First-principles data

RuPbTlCl$_6$ in P$\bar{3}$1c, #163 | r²SCAN+rVV10 | occupation n_4d per Ru atom 6.6 | VBM-referenced center of mass of the occupied Ru 4d partial DOS -2.56 eV | occupation n_3p per Cl atom 5.4 | VBM-referenced center of mass of the occupied Cl 3p partial DOS -3.56 eV
Sn$_4$Pd$_6$La in P$\bar{6}$m2, #187 | r²SCAN | occupation n_5d per La atom 2.1 | occupied La 5d band centre relative to E$_F$ -2.45 eV | occupation n_4f per La atom 0.2 | occupied La 4f band centre relative to E$_F$ -2.04 eV | occupation n_4d per Pd atom 9.3 | occupied Pd 4d band centre relative to E$_F$ -3.30 eV
PtPd$_8$Fe$_2$ in Immm, #71 | r²SCAN | occupation n_3d per Fe atom 6.3 | occupied Fe 3d band centre relative to E$_F$ -4.06 eV | occupation n_4d per Pd atom 9.3 | occupied Pd 4d band centre relative to E$_F$ -2.75 eV | occupation n_5d per Pt atom 9.0 | occupied Pt 5d band centre relative to E$_F$ -2.83 eV
Ta2Mn3Al in P63/mmc | r²SCAN | occupation n_5d per Ta atom 4.1 | occupied Ta 5d band centre relative to E$_F$ -2.17 eV | occupation n_3d per Mn atom 5.7 | occupied Mn 3d band centre relative to E$_F$ -2.65 eV | occupation n_3p per Al atom 2.6 | occupied Al 3p band centre relative to E$_F$ -3.38 eV